Computed values

At the r2SCAN level, UPdSi [Pnma] shows a plasma frequency of 0.93 eV, a rms Fermi velocity of 0.97 ×10⁵ m/s, a resistivity times mean free path of 60.8 ×10⁻¹⁶ Ω m², a lowest plasma frequency of 0.84 eV, a highest plasma frequency of 1.05 eV and a resistivity times mean free path along best axis of 49.5 ×10⁻¹⁶ Ω m².
According to r2SCAN+rVV10, Sr2ZnBi5 [I4mm] has a plasma frequency of 5.24 eV, a rms Fermi velocity of 7.97 ×10⁵ m/s, a resistivity times mean free path of 15.7 ×10⁻¹⁶ Ω m², a lowest plasma frequency of 4.13 eV, a highest plasma frequency of 5.71 eV and a resistivity times mean free path along best axis of 13.8 ×10⁻¹⁶ Ω m².
At the r2SCAN level, MgIrSb [F-43m] shows a plasma frequency of 6.56 eV, a rms Fermi velocity of 7.64 ×10⁵ m/s and a resistivity times mean free path of 9.08 ×10⁻¹⁶ Ω m².
According to r2SCAN, Ag8In2Al [C2/m] has a plasma frequency of 6.28 eV, a rms Fermi velocity of 10.4 ×10⁵ m/s, a resistivity times mean free path of 13.7 ×10⁻¹⁶ Ω m², a lowest plasma frequency of 5.52 eV, a highest plasma frequency of 7.34 eV and a resistivity times mean free path along best axis of 10.7 ×10⁻¹⁶ Ω m².
At the r2SCAN level, Ni4Pt3 [Immm] shows a plasma frequency of 5.92 eV, a rms Fermi velocity of 4.04 ×10⁵ m/s, a resistivity times mean free path of 7.37 ×10⁻¹⁶ Ω m², a lowest plasma frequency of 5.32 eV, a highest plasma frequency of 6.63 eV and a resistivity times mean free path along best axis of 5.84 ×10⁻¹⁶ Ω m².
According to r2SCAN, Zr4CoNiBi2 [Pm] has a plasma frequency of 1.96 eV, a rms Fermi velocity of 2.30 ×10⁵ m/s, a resistivity times mean free path of 32.9 ×10⁻¹⁶ Ω m², a lowest plasma frequency of 1.80 eV, a highest plasma frequency of 2.16 eV and a resistivity times mean free path along best axis of 28.4 ×10⁻¹⁶ Ω m².
At the r2SCAN level, V6Rh12Zn [R-3] shows a plasma frequency of 2.10 eV, a rms Fermi velocity of 1.72 ×10⁵ m/s, a resistivity times mean free path of 21.2 ×10⁻¹⁶ Ω m², a lowest plasma frequency of 2.00 eV, a highest plasma frequency of 2.28 eV and a resistivity times mean free path along best axis of 18.2 ×10⁻¹⁶ Ω m².
According to r2SCAN, CaAuInAl [Cmc2_1] has a plasma frequency of 4.31 eV, a rms Fermi velocity of 7.48 ×10⁵ m/s, a resistivity times mean free path of 21.6 ×10⁻¹⁶ Ω m², a lowest plasma frequency of 3.59 eV, a highest plasma frequency of 5.16 eV and a resistivity times mean free path along best axis of 15.5 ×10⁻¹⁶ Ω m².
At the r2SCAN level, Zr11Sb18 [I-42d] shows a plasma frequency of 2.34 eV, a rms Fermi velocity of 4.26 ×10⁵ m/s, a resistivity times mean free path of 41.9 ×10⁻¹⁶ Ω m², a lowest plasma frequency of 0.88 eV, a highest plasma frequency of 2.79 eV and a resistivity times mean free path along best axis of 29.4 ×10⁻¹⁶ Ω m².
At the r2SCAN+U level, Ca2Fe2O7 [Imma] shows a plasma frequency of 1.22 eV, a rms Fermi velocity of 1.94 ×10⁵ m/s, a resistivity times mean free path of 77.2 ×10⁻¹⁶ Ω m², a lowest plasma frequency of 0.97 eV, a highest plasma frequency of 1.46 eV and a resistivity times mean free path along best axis of 67.8 ×10⁻¹⁶ Ω m².
At the r2SCAN level, Mg3RuZn8 [P3m1] shows a plasma frequency of 2.41 eV, a rms Fermi velocity of 4.32 ×10⁵ m/s, a resistivity times mean free path of 46.6 ×10⁻¹⁶ Ω m², a lowest plasma frequency of 2.07 eV, a highest plasma frequency of 2.57 eV and a resistivity times mean free path along best axis of 45.1 ×10⁻¹⁶ Ω m².
At the r2SCAN level, YMg9Zn2 [I4_1/amd] shows a plasma frequency of 3.30 eV, a rms Fermi velocity of 4.70 ×10⁵ m/s, a resistivity times mean free path of 23.2 ×10⁻¹⁶ Ω m², a lowest plasma frequency of 3.17 eV, a highest plasma frequency of 3.55 eV and a resistivity times mean free path along best axis of 20.0 ×10⁻¹⁶ Ω m².
According to r2SCAN, Ti8CoNi3 [P4/mmm] has a plasma frequency of 3.85 eV, a rms Fermi velocity of 3.46 ×10⁵ m/s, a resistivity times mean free path of 12.0 ×10⁻¹⁶ Ω m², a lowest plasma frequency of 1.91 eV, a highest plasma frequency of 4.51 eV and a resistivity times mean free path along best axis of 8.80 ×10⁻¹⁶ Ω m².
According to r2SCAN, AgAuSn2 [R3m] has a plasma frequency of 6.99 eV, a rms Fermi velocity of 11.1 ×10⁵ m/s, a resistivity times mean free path of 11.5 ×10⁻¹⁶ Ω m², a lowest plasma frequency of 6.86 eV, a highest plasma frequency of 7.25 eV and a resistivity times mean free path along best axis of 10.7 ×10⁻¹⁶ Ω m².
At the r2SCAN level, Ta2Nb4C3S3 [C2/c] shows a plasma frequency of 4.22 eV, a rms Fermi velocity of 4.52 ×10⁵ m/s, a resistivity times mean free path of 13.5 ×10⁻¹⁶ Ω m², a lowest plasma frequency of 2.25 eV, a highest plasma frequency of 4.97 eV and a resistivity times mean free path along best axis of 9.98 ×10⁻¹⁶ Ω m².
At the r2SCAN level, V6MoCr [Cmmm] shows a plasma frequency of 4.73 eV, a rms Fermi velocity of 3.17 ×10⁵ m/s, a resistivity times mean free path of 7.63 ×10⁻¹⁶ Ω m², a lowest plasma frequency of 3.30 eV, a highest plasma frequency of 6.13 eV and a resistivity times mean free path along best axis of 4.77 ×10⁻¹⁶ Ω m².